iron pyroborate (Fe2B2O5) (P-1), (10-1) facet, O-terminated, with Fe, B and O beneath by r2SCAN+U → shift of the outer O atoms toward the vacuum, relative to the slab midplane -0.26 Å
Fe4GaOs2Sn (Amm2) by rVV10 (remark: doubtful: it includes the strain energy of another functional's geometry) → heat of formation 0.20 eV/atom